Calculated properties

At the RPBE level, the (111) surface plane of B1 Pd6 Y2 [#225] (slab: large) shows an Ead of C using RPBE of 3.75 eV, a *CH3 adsorption energy ΔE from RPBE of 1.08 eV and a RPBE adsorption energy of C relative to that of CH3 of 2.67 eV.